[r2SCAN] 6H-perovskite Ba3TiIr2O9: vibrational entropy (50 K) = 30 J/(mol K), vibrational entropy (100 K) = 100 J/(mol K), vibrational entropy (200 K) = 240 J/(mol K), vibrational entropy (298 K) = 352 J/(mol K), vibrational entropy (600 K) = 586 J/(mol K), vibrational entropy (1000 K) = 771 J/(mol K)
[r2SCAN] La3ZnO6 (Cmc21): energy above hull = 89 meV/atom, cohesive energy = 6.05 eV/atom, states at Fermi level = 0.25 per eV per atom, unenhanced Sommerfeld coefficient = 5.8 mJ/(mol K²), density = 6.02 g/cm³
[r2SCAN+U] Ag2NiPdO4 (P2/m): energy above hull = 0.0 meV/atom, states at Fermi level = 0.02 per eV per atom, unenhanced Sommerfeld coefficient = 0.40 mJ/(mol K²), density = 7.41 g/cm³
[PBEsol+DMFT] VAu (P21/m), (100) surface, 5.5 Å film: electronic heat capacity coefficient γ = 7.990 mJ/(mol K²)